DFT results

formula & space group & case & functional & remark & result \\
\hline
CaCu$_4$Sb$_2$ & R-3m & - & MACE-MPA-0 (machine-learned potential) & - & average volume per atom 18.7 Å³ per atom \\
LaPdAsO & P4/nmm & - & r²SCAN & - & V$_{zz}$(La) 10.2 ×10²¹ V/m²; EFG asymmetry (La) 0.00; magnitude of C$_Q$(La) 50.8 MHz; frequency of the uppermost La NQR line 10.9 MHz; V$_{zz}$(As) 2.72 ×10²¹ V/m²; EFG asymmetry (As) 0.00 \\
NaBaNdGe$_3$O$_9$ & P2$_1$2$_1$2$_1$ & - & HSE & 4f levels left out & theoretical E$_{gap}$ 5.41 eV \\
NaZn(SO$_4$)F & C2/c & - & r²SCAN & - & V$_{zz}$(F) 9.79 ×10²¹ V/m²; EFG asymmetry (F) 0.47 \\
C$_8$H$_9$NO$_3$ & P2$_1$ & - & r2SCAN+rVV10 & - & average net Bader charge per C atom 0.31 e; average net Bader charge per H atom 0.26 e; average net Bader charge per O atom -1.19 e; average net Bader charge per N atom -1.32 e \\
ZrMn$_2$Be$_3$ & P6/mmm & - & r²SCAN & - & shear modulus 104 GPa; Young's modulus E 236 GPa \\
RaPb(BO$_3$)$_2$ & R-3 & - & r2SCAN shifted to the HSE06 gap & - & absorption threshold for vertical transitions at α = 1 μm⁻¹ 3.87 eV; theoretical onset energy in excess of the band gap E$_g$ 0.43 eV; absorption threshold for vertical transitions at α = 10 μm⁻¹ 4.38 eV; optical absorption coefficient for vertical transitions at a wavelength of 589 nm 0.00 per μm; maximum theoretical PV efficiency for a 0.5-micrometer-thick absorber (direct absorption only) 0.1 % \\
cubic HfO$_2$ & - & hole transport & HSE06 + SOC & - & peak thermoelectric power factor per relaxation time at 300 K 27 ×10¹⁰ W/(m K² s); peak thermoelectric power factor per relaxation time at 600 K 78 ×10¹⁰ W/(m K² s); peak thermoelectric power factor per relaxation time at 900 K 130 ×10¹⁰ W/(m K² s) \\
Ti$_4$AlSiN$_2$ & P-6m2 & - & r²SCAN & - & E$_f$ -1.30 eV per atom \\
V$_4$O$_5$F$_7$ & P1 & - & r2SCAN+U & - & AFM ordering temperature (T$_N$) 37 K; MFA critical temperature T$_c$ 188 K; paramagnetic Curie temperature θ$_p$ 155 K; width of the magnon spectrum 200 meV; maximum magnon propagation speed 5.2 km/s \\
SrMg$_2$Sb$_2$ (0001) on SnO$_2$ (100) & - & - & r2SCAN+rVV10 with HSE06 band edges & - & barrier height for holes going from SrMg$_2$Sb$_2$ to SnO$_2$ 3.26 eV; barrier height for electrons going from SnO$_2$ to SrMg$_2$Sb$_2$ 1.70 eV \\
VMnIrNi & Pmmm & -2% uniaxial strain along [100] & MACE-MPA-0 (machine-learned potential) & - & lowest ω$_{opt}$(Γ) (< 0 if imaginary) 142.8 cm-1 \\
PtSn$_2$O$_6$ & P4$_2$/mnm & temperature: 300, mass of: Pt, mass: 96.0 & Boltzmann equation in PET-MAD, on a structure that the potential relaxed and DFT didn't, with Pt's mass set to 96 & - & proportion of lattice thermal conductivity due to intermode tunnelling at 300 K (Boltzmann transport, ML interatomic potential, modified mass for one element) 1.84 %; four-phonon scattering fraction for heat-carrying phonons at 300 K (BTE, MLIP, one element's mass changed) 9.3 %; phonon mean free path at 50% cumulative lattice thermal conductivity at 300 K (BTE, machine-learning potential, one element's mass changed) 55.7 nm; lattice thermal conductivity along the a axis at 300 K from the Boltzmann transport equation using a machine learning interatomic potential, with the mass of one element altered 22.65 W/m·K; κ$_L$ along b at 300 K (BTE, MLIP, one element's mass modified) 22.65 W/m·K; lattice thermal conductivity along the c axis at 300 K (BTE, machine-learning potential) with the atomic mass of one element changed 23.34 W/m·K \\
Ca3Pd9B2Bi & P-3m1 & - & r²SCAN & - & DOS at E$_F$ with SOC 0.17 per eV per atom \\
Sr$_2$GdMoO$_6$ & P2$_1$/c & - & HSE & - & largest magnitude of the magnetisation integrated over one Gd-centred atomic sphere 6.85 μB; largest magnitude of the magnetisation integrated over one Mo-centred atomic sphere 0.51 μB \\
Na3Cr2P3S12 & P21/c & - & HSE & - & theoretical minimum vertical gap between the valence and conduction bands 2.95 eV \\